First-principles data

HSE06 predicts that RbCrSe2O8 (space group P-3) has a theoretical minimum vertical gap between the valence and conduction bands of 4.88 eV.
HSE06 predicts that braunite Mn7SiO12 has a theoretical minimum vertical gap between the valence and conduction bands of 1.85 eV.
HSE06 predicts that HgCeSbO (space group P4/nmm) has a theoretical minimum vertical gap between the valence and conduction bands of 0.49 eV.
HSE06 gives Zr2ON2 (space group P1) a theoretical minimum vertical gap between the valence and conduction bands of 2.87 eV and a theoretical electronic band gap E_g with SOC included of 2.78 eV.
HSE06 predicts that orthorhombic copper(II) niobate has a theoretical minimum vertical gap between the valence and conduction bands of 3.92 eV.
r²SCAN gives Pt4SrP6 (space group C2/c) a theoretical minimum vertical gap between the valence and conduction bands of 0.72 eV and a theoretical electronic band gap E_g with SOC included of 0.58 eV.
HSE06 predicts that V2AgO6 (space group C2/c) has a theoretical minimum vertical gap between the valence and conduction bands of 1.87 eV.
Experiment gives InAs (F-43m) a band gap of 0.35 eV (bulk) and a density of 5.66 g/cm³ (300 K). HSE06+D3 gives indium monoarsenide a theoretical minimum vertical gap between the valence and conduction bands of 0.60 eV, a ρ of 5.76 g/cm3 and an energy relative to the most stable decomposition products of -219 meV/atom.